Calculated properties

compound; symmetry; method; remark; result
Fe3CoPtNi; P4mm, tetragonal; EAM (force field); doubtful: it relaxed to a cell whose proportions differ from the given one's by over 8%; "volume of the conventional unit cell (6 atoms) 69.42 Å³; volume per atom 11.57 Å³"
KBaAs; P6_3/mmc, hexagonal; r2SCAN+rVV10; -; unit-cell volume (6 atoms) 196.5 Å³
NbSiBi; P4/nmm; r²SCAN; -; "volume of the conventional unit cell 117.4 Å³; number of atoms in the cell 6; volume per atom 19.57 Å³"
C15 TiCo2; -; PET-MAD-S 1.6 (machine-learned potential); -; cell volume V (24 atoms) 283.9 Å³
InGaN2; Pmc21; GGA-PBEsol; -; "unit cell volume (8 atoms) 106.3 Å³; volume per atom 13.29 Å³"
Na2AgPdO4; P2/m, monoclinic; r²SCAN; -; "unit cell volume 96.08 Å³; number of formula units Z 1; volume per atom 12.01 Å³"
NaCuP; P63/mmc; r2SCAN+rVV10; -; "unit cell volume 109.6 Å³; number of formula units Z 2"
LaNi3; Pmma; r2SCAN+rVV10; -; "unit-cell volume 125.8 Å³; number of atoms in the cell 8"